Simulation summary

- wurtsalt ZnZrN2 (P3m1): r²SCAN hole large-polaron effective mass 0.740 m0, Fröhlich coupling constant for holes 1.05, large-polaron binding energy E$_{p}$ (holes) 78.2 meV, mean longitudinal optical phonon energy ħω_LO 74 meV, electronic dielectric constant used for the polaron calculation 7.94, total (electronic + ionic) dielectric constant used for polaron modeling 36.6